Simulation summary

InAsSb (Sb content 6.25%)/In0.5Al0.5As0.5Sb0.5 interface on GaSb(001) / HSE06 + spin-orbit coupling / band offset CBM(second layer) − CBM(first layer) 0.875 eV / band offset VBM(first layer) − VBM(second layer) -0.0496 eV / computed band gap E_g of the first layer 0.208 eV / computed band gap E_g of the second layer 1.03 eV
Cs4MnSb2Br12 (R-3m) / r²SCAN+U+rVV10 / effective mass of holes in the a–b plane 0.98 m_0 / hole effective mass along the c axis 11 m_0
YLu5Ru4Ni2 (I4/mmm), external pressure of 4.5 GPa / HSE06 hybrid DFT / atomic volume 17.8 Å³ per atom
Sr3NiPbO6 (R-3c), Se substituting for O, 1 in 24 / HSE06 hybrid DFT / computed widest band gap in the vicinity of the Fermi level 1.897 eV / computed HOMO-LUMO gap 1.897 eV / total spin moment per cell 8 μB / maximum local spin moment 1.706 μB
Ra2ZnBi2 (Ibam) / r²SCAN+rVV10 / effective mass of electrons 0.61 m_0
Ba2IrPt3Sb4 (P-4m2) / r2SCAN meta-GGA / interband contribution to ε_2 at 0.5 eV 33 / interband contribution to ε_2 at 0.75 eV 26 / interband contribution to ε_2 at 1 eV 24 / interband contribution to ε_2 at 1.25 eV 25 / interband contribution to ε_2 at 1.5 eV 20 / interband contribution to ε_2 at 2 eV 12
Pb4HgSTe4 (R-3m) / DFT (PBEsol) / lowest optical-branch frequency at the BZ center (negative for an imaginary mode) 29.04 cm-1
V2Ni13 (P-1) / optPBE-vdW (remark: doubtful: it includes the strain energy of another functional's geometry) / heat of formation -0.12 eV/atom
Cu2Al2SeS3 (C2), Se vacancy / r²SCAN with HSE06 band edges / number of unpaired electrons per defect of charge +2 0.00 / number of unpaired electrons per defect of charge 0 0.00 / number of unpaired electrons per defect of charge -1 1 / number of unpaired electrons per defect of charge -2 0.00
C4H9NO3 (P2_12_12_1) / r²SCAN+rVV10 / VB1–VB2 splitting 0.00 eV
InAlS3 (C2/m), free-standing 2D crystal, 1L nanosheet / MACE-MPA-0+D3(BJ) (machine-learned potential) / heat of formation -0.77 eV/atom
BaLa2GeS2 (P-3m1) / r2SCAN meta-GGA / atomic volume 30.0 Å³ per atom
Ca2Y4PtAu5 (I4/mmm) / DFT (PBEsol) / DOS near E_F (about ±0.4 eV) 0.586 states/eV per atom / highest phonon frequency at q = 0 for the cell used in the calculation 196.1 cm-1 / alloy formation enthalpy from the P4/mmm parent compounds CaY2Au3 and CaY2Pt3 -4.448 meV per atom
SrCaMg (Pnma) / r2SCAN meta-GGA / mean Sr Bader volume 29.4 Å^3 / mean Ca Bader volume 29.6 Å^3 / mean Mg Bader volume 59.1 Å^3
Ni3Bi2Te2 (C2/m) / r²SCAN+rVV10 / heat of formation -0.13 eV/atom
Bi3AsS6 (P2_1/m), hole-type charge carriers / HSE06 + spin-orbit coupling / absolute Seebeck coefficient S(T = 900 K) at doping level N = 1e+19 cm⁻³ 504 uV/K / absolute Seebeck coefficient S(T = 900 K) at doping level N = 1e+20 cm⁻³ 327 uV/K / absolute Seebeck coefficient S(T = 900 K) at doping level N = 1e+21 cm⁻³ 136 uV/K
lead diselenide (PbSe2) (Pnnm) / r2SCAN meta-GGA / strong-absorption onset (α = 10 μm⁻¹) 0.971 eV / reflectivity at 589 nm 30.99 % / refractive index at 589 nm 3.272 / 589 nm extinction coefficient 0.844 / refractive index at 193 nm 1.375 / 193 nm extinction coefficient 2.183
(010)-oriented BaGdAuSe3 surface (Cmcm), outermost layer half a layer of Ba, subsurface 2 Se / r²SCAN+rVV10 / specific surface energy 0.75 J m-2
CsKMgPb (Ama2) / evGW0@r²SCAN / computed widest band gap in the vicinity of the Fermi level 0.292 eV / computed HOMO-LUMO gap 0.292 eV
YRu3Si2 (P6/mmm) / r2SCAN meta-GGA / average spin moment per Ru atom including induced moments 0.32 μB
Cu3Mn4O12 (Im-3) / r²SCAN+U / elastic stiffness constant C11 395 GPa / elastic stiffness constant C12 126 GPa / elastic stiffness constant C44 104 GPa
Na4Sc3CrSe8 (R-3m) / r2SCAN meta-GGA / maximum spin moment within an atomic sphere 2.99 μB
Cr2TeO6 (P42/mnm) / r²SCAN+rVV10 / bulk modulus 229 GPa
PbTm2S4 (Pnma) / r2SCAN meta-GGA / electron effective mass along [010] 1.3 m_0 / m_e*[001] 1.9 m_0 / conduction-band effective mass along a 2.1 m_0